| crystal | space group | system | functional | remark | result |
|---|---|---|---|---|---|
| TlPSeS2 | Immm | - | r2SCAN+rVV10 | - | ΔE_hull 7 meV atom⁻¹; cohesion energy 3.31 eV atom⁻¹; density ρ 4.99 g/cc; energy of formation including the spin-orbit interaction -0.325 eV atom⁻¹ |
| ScHS | I4₁md | - | r²SCAN | - | EPC constant λ at a p-type doping level of 0.1 holes/atom (r2SCAN) 0.85; r2SCAN logarithmically averaged phonon energy ħω_log at a doping of 0.1 holes per atom 34.6 meV; superconducting Tc from an anisotropic r2SCAN calculation at a hole concentration of 0.1 per atom 20.9 K; superconducting critical temperature Tc at a hole concentration of 0.1 per atom in r2SCAN 19.8 K |
| Ba₅RhAg₂O | Cmc2₁ | - | HSE06 | - | calculated bandgap energy 0.00 eV |
| Cd₂ZnTe₃ | Cc | (010) face, 13.5 Å slab | PBEsol | - | surface EA 3.90 eV |
| Pa₂NiBi₄ | P-4m2 | - | r2SCAN+rVV10 | - | cell volume per atom 26.3 Å^3/atom |
| CoIn₂SnO₆ | R3 | - | r2SCAN+U | - | C15 -3.0 GPa |
| Rb₂SnO₂ | P2₁2₁2₁ | negative charge carriers (e⁻) | r2SCAN + spin-orbit coupling | - | Seebeck coefficient (1e+18 cm⁻³ doping, 900 K) -728 μV K⁻¹; Seebeck coefficient (1e+19 cm⁻³ doping, 900 K) -530 μV K⁻¹; Seebeck coefficient (1e+20 cm⁻³ doping, 900 K) -333 μV K⁻¹; Seebeck coefficient (1e+21 cm⁻³ doping, 900 K) -142 μV K⁻¹ |
| CsCdInP₂ | C2/m | (100) face, 20.5 Å slab | r²SCAN | - | calculated bandgap energy 1.01 eV |
| Rb₃K₂AuP₂ | R-3m | - | r2SCAN+rVV10 | - | mh* (ab plane) 3.0 mₑ; effective mass of holes in the c direction 1.5 mₑ |
| Cd₃SeTe₂ | Cc | (010) face, 6.7 Å slab | HISS | - | calculated bandgap energy 2.48 eV |
| MnAlPb | P4/nmm | - | PBEsol | - | incompressibility 79 GPa |
| Ta(110) on a LiF(001) substrate | - | - | r2SCAN+rVV10 with HSE06 band edges | - | φBn 4.87 eV |
| Ti₃WIr₂ | P4/mmm | (110) face, 8.8 Å slab | PET-OMat-S (machine-learned potential) | - | γ_surf 2.12 J/m² |
| Ge₂IF₃ | C222₁ | - | r2SCAN + spin-orbit coupling | - | SOC-induced split-off energy of the valence band 0.39 eV; valence-band spin-splitting energy 20 meV; valence-band spin-splitting coefficient α 0.17 eV Å; CB spin splitting 28 meV |
| AgPuH2Br8 | P-1 | - | r2SCAN+rVV10 shifted to the HSE06 gap | - | calculated blueshift of the absorption onset from the bandgap 0.23 eV; lowest photon energy with direct absorption coefficient α_dir ≥ 10 μm⁻¹ 1.32 eV; direct-transition absorption coefficient α(589 nm) 6.6 per μm; ideal solar cell efficiency for a 0.5 μm thick absorber with direct absorption only 22.7 % |
| Mo₃VSe₈ | P-6m2 | - | r2SCAN+rVV10 | doubtful: it includes the strain energy of another functional's geometry | ΔHf -0.77 eV atom⁻¹ |
| tongbaite (Cr₃C₂) | - | (100) face, top layer Cr, then C | r²SCAN | - | γ_surf 2.58 J/m² |
| PrPdAl | P-62m | - | r²SCAN | - | λ_dip (reflectance) 410 nm; reflectivity at the dip 46 % |
| La₃Mg₄In₄ | Immm | - | r²SCAN | - | per-atom electron population of the occupied In(5p) states 2.9; occupied In 5p band center relative to the Fermi level -1.50 eV |
| La2NiPtSi4 | Amm2 | - | r²SCAN | - | C44 77.5 GPa; C55 71.1 GPa; C66 52.3 GPa |
| zinc-blende BeS | - | - | a thermal average over PBEsol's bands (fitted to HSE06's, with spin-orbit coupling) | - | hole transport effective mass m*σ from HSE06 bands 0.748 mₑ |
| Sr₂RhAuIn₄ | Amm2 | - | r²SCAN | - | ε″ (interband, 3 eV) 13; ε″ (interband, 5 eV) 4.1 |
| CoNiCuAl3 | Amm2 | - | MACE-MPA-0 (machine-learned potential) | - | cell volume per atom 12.5 Å^3/atom |
| Ca₂Rh₂GaSn₃ | Cm | - | r²SCAN | metallic, and in good metals electrons carry most of the heat | K/μ 1.97; longitudinal wave velocity 4.25 km s⁻¹; shear wave velocity 2.34 km s⁻¹; average sound velocity 2.61 km s⁻¹; Debye characteristic temperature 280 K; κph,min 0.64 W/mK |